{"formula": "cubic scandium iron oxide (Sc3FeO)", "sg": "Pm-3m", "case": "-1% biaxial strain in the (111) plane", "xc": "PBEsol", "lowest optical-branch frequency at the BZ center (negative for an imaginary mode) [cm^-1]": 111.8}
{"formula": "monoclinic La6SbAs3Se2", "sg": "C2", "xc": "PET-OMAD-S (machine-learned potential)", "lowest optical-branch frequency at the BZ center (negative for an imaginary mode) [cm^-1]": 61.69}
{"formula": "rhombohedral nickel tin oxide (NiSnO3)", "sg": "R-3", "case": "-2.25% uniaxial strain along [11-20], other dimensions held", "xc": "r2SCAN", "lowest optical-branch frequency at the BZ center (negative for an imaginary mode) [cm^-1]": 150.5}
{"formula": "SrLaAg2Ga2", "sg": "P-3m1", "case": "-1.2% uniaxial strain along [11-20]", "xc": "PBEsol", "remark": "doubtful: it relaxed to a cell whose proportions differ from the given one's by over 8%", "lowest optical-branch frequency at the BZ center (negative for an imaginary mode) [cm^-1]": 66.86}
{"formula": "rhombohedral sodium lead cadmium chloride (Na2PbCdCl6)", "sg": "R3", "case": "+0.5% uniaxial strain along [1-100]", "xc": "PBEsol", "lowest optical-branch frequency at the BZ center (negative for an imaginary mode) [cm^-1]": 59.21, "mean high-frequency relative permittivity": 3.505, "orientationally averaged refractive index in the long-wavelength limit": 1.872}
{"formula": "monoclinic cesium lithium cadmium oxide (CsLiCd3O4)", "sg": "Cm", "xc": "PBEsol", "lowest optical-branch frequency at the BZ center (negative for an imaginary mode) [cm^-1]": 55.21}
{"formula": "cubic barium hafnium iron oxide (Ba2HfFeO6)", "sg": "Fm-3m", "xc": "PET-OMat-S (machine-learned potential)", "lowest optical-branch frequency at the BZ center (negative for an imaginary mode) [cm^-1]": 116.0}
{"formula": "orthorhombic intermetallic TiIr", "sg": "Cmmm", "case": "-0.75% biaxial strain in the (001) plane", "xc": "PBEsol", "lowest optical-branch frequency at the BZ center (negative for an imaginary mode) [cm^-1]": 103.4}
{"formula": "rhombohedral magnesium mercury telluride (Mg3Hg2Te5)", "sg": "R3m", "case": "at 2 GPa", "xc": "PET-MAD-S 1.6 (machine-learned potential)", "lowest optical-branch frequency at the BZ center (negative for an imaginary mode) [cm^-1]": 16.07}
{"formula": "cubic CH4", "sg": "I-43m", "case": "at 1 GPa", "xc": "vdW-DF-C09", "lowest optical-branch frequency at the BZ center (negative for an imaginary mode) [cm^-1]": 282.8}
{"formula": "hexagonal intermetallic Mg2PtAl", "sg": "P63/mmc", "xc": "SevenNet-0 (machine-learned potential)", "lowest optical-branch frequency at the BZ center (negative for an imaginary mode) [cm^-1]": 62.87}
{"formula": "SrAuAs", "sg": "P63/mmc", "xc": "PBEsol", "lowest optical-branch frequency at the BZ center (negative for an imaginary mode) [cm^-1]": 53.14}
{"formula": "orthorhombic zirconium titanium telluride (Zr3Ti3Te4)", "sg": "Amm2", "case": "-1% uniaxial strain along [100]", "xc": "r²SCAN+D3(BJ)", "lowest optical-branch frequency at the BZ center (negative for an imaginary mode) [cm^-1]": 64.08}
{"formula": "CdSc2O4", "sg": "P-42m", "xc": "HSE06", "lowest optical-branch frequency at the BZ center (negative for an imaginary mode) [cm^-1]": 110.7}
{"formula": "tetragonal In2Al2P3As", "sg": "P-4m2", "xc": "r2SCAN", "lowest optical-branch frequency at the BZ center (negative for an imaginary mode) [cm^-1]": 54.07}
{"formula": "trigonal intermetallic FeCo6Pd", "sg": "P3m1", "xc": "PBEsol", "lowest optical-branch frequency at the BZ center (negative for an imaginary mode) [cm^-1]": 37.97}
{"formula": "tetragonal LaRh2B2O", "sg": "I4/mmm", "case": "+3% shear strain between [110] and [001]", "xc": "PBEsol", "lowest optical-branch frequency at the BZ center (negative for an imaginary mode) [cm^-1]": 114.8}
{"formula": "elpasolite-type Rb2NaAlF6", "xc": "PBEsol", "lowest optical-branch frequency at the BZ center (negative for an imaginary mode) [cm^-1]": 94.94, "lattice thermal conductivity (κxx + κyy + κzz)/3 at room temperature [W/m-K]": 2.166, "Tr(κL)/3 at room temperature with zero isotopic mass variance [W/m-K]": 2.171}
{"formula": "tetragonal InAl2BN4", "sg": "P-42m", "xc": "r2SCAN", "lowest optical-branch frequency at the BZ center (negative for an imaginary mode) [cm^-1]": 214.9, "lattice thermal conductivity (κxx + κyy + κzz)/3 at room temperature [W/m-K]": 43.65, "lattice thermal conductivity perpendicular to the c axis at room temperature [W/m-K]": 45.85, "κL,c(300 K) [W/m-K]": 39.25, "Tr(κL)/3 at room temperature with zero isotopic mass variance [W/m-K]": 44.02}
{"formula": "monoclinic yttrium aluminum gallium selenide (Y6AlGaSe4)", "sg": "C2/m", "case": "+1.5% biaxial strain in the (001) plane", "xc": "r2SCAN", "lowest optical-branch frequency at the BZ center (negative for an imaginary mode) [cm^-1]": 83.63}
{"formula": "Bi2Se5", "sg": "C2/m", "xc": "GFN1-xTB (tight binding)", "lowest optical-branch frequency at the BZ center (negative for an imaginary mode) [cm^-1]": -51.92}
{"formula": "tetragonal copper silicide (Cu4Si)", "sg": "I-42m", "xc": "r2SCAN", "lowest optical-branch frequency at the BZ center (negative for an imaginary mode) [cm^-1]": 51.02}
{"formula": "Zr3N4", "sg": "R-3m", "xc": "PBEsol", "lowest optical-branch frequency at the BZ center (negative for an imaginary mode) [cm^-1]": 89.43}
{"formula": "tetragonal SrCa2NSb", "sg": "P4/mmm", "xc": "GAM", "lowest optical-branch frequency at the BZ center (negative for an imaginary mode) [cm^-1]": 81.67}
{"formula": "tetragonal yttrium tantalum arsenide (YTaAs)", "sg": "I4/mmm", "case": "+1.5% biaxial strain in the (001) plane", "xc": "r2SCAN", "lowest optical-branch frequency at the BZ center (negative for an imaginary mode) [cm^-1]": 117.1}
{"formula": "tetragonal intermetallic VCuAu2", "sg": "I-4m2", "xc": "PBEsol", "remark": "not the ground state", "lowest optical-branch frequency at the BZ center (negative for an imaginary mode) [cm^-1]": 120.6}
{"formula": "cubic perovskite BaMoO3", "xc": "PBEsol+U", "lowest optical-branch frequency at the BZ center (negative for an imaginary mode) [cm^-1]": 137.2}
{"formula": "Sr2CuO3", "sg": "Immm", "case": "+2% uniaxial strain along [001]", "xc": "PBEsol", "lowest optical-branch frequency at the BZ center (negative for an imaginary mode) [cm^-1]": 115.6}
{"formula": "rhombohedral calcium magnesium bismuth iodide (CaMgBiI)", "sg": "R-3m", "xc": "rVV10", "lowest optical-branch frequency at the BZ center (negative for an imaginary mode) [cm^-1]": 32.19}
{"formula": "tetragonal Nb4C3N", "sg": "P4/mmm", "xc": "PBEsol", "lowest optical-branch frequency at the BZ center (negative for an imaginary mode) [cm^-1]": 141.7}
{"formula": "cubic CaF2", "case": "+2.25% shear strain between [110] and [001]", "xc": "AM05", "lowest optical-branch frequency at the BZ center (negative for an imaginary mode) [cm^-1]": 244.9}
{"formula": "cubic Tl4As3Bi", "sg": "P-43m", "xc": "r2SCAN", "lowest optical-branch frequency at the BZ center (negative for an imaginary mode) [cm^-1]": 18.19}